Simulation summary

Formula, Symmetry, Functional, Magnetic moment [μB per formula unit]
NiPt2Lu, P4/mmm, PBEsol, 0.40
AuMn2, P6222, PBE, 0.00